Simulation summary

When holes in orthorhombic CaHfO3 (Pnma) is calculated with r2SCAN + spin-orbit coupling, the thermoelectric power (TEP) at 600 K with doping of 1e+18 per cubic centimetre is 752 uV/K, the thermoelectric power (TEP) at 600 K with doping of 1e+19 per cubic centimetre is 554 uV/K, the thermoelectric power (TEP) at 600 K with doping of 1e+20 per cubic centimetre is 359 uV/K and the thermoelectric power (TEP) at 600 K with doping of 1e+21 per cubic centimetre is 184 uV/K.
We ran r2SCAN + spin-orbit coupling on electron transport in alpha-Na₂O₃Pt and found that its thermoelectric power (TEP) at 600 K with doping of 1e+18 per cubic centimetre is -718 uV/K, its thermoelectric power (TEP) at 600 K with doping of 1e+19 per cubic centimetre is -520 uV/K, its thermoelectric power (TEP) at 600 K with doping of 1e+20 per cubic centimetre is -324 uV/K and its thermoelectric power (TEP) at 600 K with doping of 1e+21 per cubic centimetre is -139 uV/K.
When electrons in Ag2HgSiTeSe3 (Cm) is calculated with r2SCAN + spin-orbit coupling (remark: The undoped crystal's own electrons and holes change the coefficient by 10 μV/K or more up to 10¹⁸ per cm³ at 600 K and up to 10¹⁹ at 900 K, and the second set's often at heavier doping and lower temperature too. Those values hang on the gap, and on giving electrons and holes the same relaxation time. r2SCAN usually makes a gap too narrow. HSE06 gives these bands a gap of 0.81 eV), the thermoelectric power (TEP) at 600 K with doping of 1e+18 per cubic centimetre is -215 uV/K, the thermoelectric power (TEP) at 600 K with doping of 1e+19 per cubic centimetre is -152 uV/K and the thermoelectric power (TEP) at 600 K with doping of 1e+20 per cubic centimetre is -93 uV/K.
When electrons in GaS (P-6m2) is calculated with r2SCAN + spin-orbit coupling, the thermoelectric power (TEP) at 600 K with doping of 1e+18 per cubic centimetre is -674 uV/K, the thermoelectric power (TEP) at 600 K with doping of 1e+19 per cubic centimetre is -476 uV/K, the thermoelectric power (TEP) at 600 K with doping of 1e+20 per cubic centimetre is -279 uV/K and the thermoelectric power (TEP) at 600 K with doping of 1e+21 per cubic centimetre is -97 uV/K.
When electron transport in tetragonal AgAsO₄Zn (I4̄, tetragonal) is calculated with r2SCAN + spin-orbit coupling, the thermoelectric power (TEP) at 600 K with doping of 1e+18 per cubic centimetre is -452 uV/K, the thermoelectric power (TEP) at 600 K with doping of 1e+19 per cubic centimetre is -258 uV/K and the thermoelectric power (TEP) at 600 K with doping of 1e+20 per cubic centimetre is -96 uV/K.
When electrons in Mg2ZnTeO6 (R3) is calculated with HSE06 + spin-orbit coupling, the thermoelectric power (TEP) at 600 K with doping of 1e+18 per cubic centimetre is -459 uV/K, the thermoelectric power (TEP) at 600 K with doping of 1e+19 per cubic centimetre is -265 uV/K and the thermoelectric power (TEP) at 600 K with doping of 1e+20 per cubic centimetre is -101 uV/K.
When mobile holes (h⁺) in monoclinic AgBiS₃Sn (P2₁/m, monoclinic) is calculated with HSE06 + spin-orbit coupling, the thermoelectric power (TEP) at 600 K with doping of 1e+18 per cubic centimetre is 617 uV/K, the thermoelectric power (TEP) at 600 K with doping of 1e+19 per cubic centimetre is 420 uV/K, the thermoelectric power (TEP) at 600 K with doping of 1e+20 per cubic centimetre is 230 uV/K and the thermoelectric power (TEP) at 600 K with doping of 1e+21 per cubic centimetre is 81 uV/K.
When mobile holes (h⁺) in rhombohedral Bi₂Se₆Sn₃ (R3̄m, rhombohedral) is calculated with r2SCAN + spin-orbit coupling (remark: The undoped crystal's own electrons and holes change the coefficient by 10 μV/K or more up to 10¹⁹ per cm³ at 300 K, up to 10²⁰ at 600 K and up to 10²⁰ at 900 K, and the second set's often at heavier doping and lower temperature too. Those values hang on the overlap, and on giving electrons and holes the same relaxation time. r2SCAN can close a real gap. HSE06 gives these bands a gap of 0.06 eV), the thermoelectric power (TEP) at 600 K with doping of 1e+18 per cubic centimetre is 104 uV/K, the thermoelectric power (TEP) at 600 K with doping of 1e+19 per cubic centimetre is 113 uV/K, the thermoelectric power (TEP) at 600 K with doping of 1e+20 per cubic centimetre is 156 uV/K and the thermoelectric power (TEP) at 600 K with doping of 1e+21 per cubic centimetre is 68 uV/K.